Computed values

Calculations on lishizhenite (ZnFe2(SO4)4·14H2O) with HSE06 yield a theoretical band gap of 3.76 eV.